## Sn2CdSeTe2 (space group #11)
PBE results
unit-cell volume: 358.0 Å³
number of atoms in the cell: 12

## SrAc2Te7 (space group Cmmm)
r²SCAN+rVV10 results
unit-cell volume: 706.0 Å³
number of formula units Z: 2
volume per atom: 35.30 Å³

## LaIrPt (space group #187)
PET-OMat-S (machine-learned potential) results
unit-cell volume (Z = 1): 68.32 Å³

## ZnAl2SnO6 (space group #164)
PBE+D3(BJ) results
unit-cell volume (10 atoms): 113.2 Å³